Calculated properties

At the LDA level, an ultrathin sheet of BiScSe₂Te (parallel bilayer, Te over a deeper Se site of the adjacent layer) (remark: doubtful) shows an electron affinity of 6.37 eV.